First-principles data

With r²SCAN+U, we obtain for WF3 in R32 a total magnetization per formula unit of 0.00 μ_B.